{"compound": "trigonal Sr2Bi2S5", "space_group": "#164", "method": "r2SCAN shifted to the HSE06 gap+SOC", "long-wavelength refractive index": 2.92, "electronic dielectric constant": 8.53, "real part of the complex refractive index at 589 nm": 3.55, "double refraction at long wavelengths": 0.288, "589 nm birefringence": 0.654, "direct optical absorption onset E_onset at 1 μm⁻¹ [eV]": 1.24}